We ran PET-MAD, by classical dynamics at 300 K on AlBa4La4N3O21Ti7 (P1) (temperature: 1600) and found that its αL(300 K) from MD with a universal MLIP is 11.6 ppm/K.